Calculated properties

| Formula | Symmetry | Method | Result |
|---|---|---|---|
| trigonal InGa7Se5S3 | P3m1 | r2SCAN+D3(BJ) | cell volume V 382.5 Å³; number of formula units Z 1 |
| monoclinic CaFeOS | P2_1 | PET-OMat-S+D3(BJ) (machine-learned potential) | cell volume V (Z = 2) 143.9 Å³; volume per atom 17.99 Å³ |
| monoclinic SnSi2O6 | C2 | DFT-PBE | cell volume V 260.2 Å³; number of formula units Z 2; volume per atom 14.45 Å³ |
| Ra2MgTeO6 | Fm-3m | DFT (r2SCAN) | cell volume V 567.2 Å³; number of formula units Z 4 |
| Cd4HgS4Te | Imm2 | DFT (LDA) | cell volume V 522.6 Å³; number of atoms in the cell 20 |
| Cd3ZnS3Se | R3m | DFT-PBEsol | cell volume V (hexagonal axes) 576.2 Å³; number of formula units Z 3 |
| monoclinic Na3PaPu2S6 | C2/m | DFT (r2SCAN) | cell volume V (Z = 2) 573.4 Å³ |
| RbTaF6 | Fm-3m | SCAN | cell volume V 823.3 Å³; number of atoms in the cell 32 |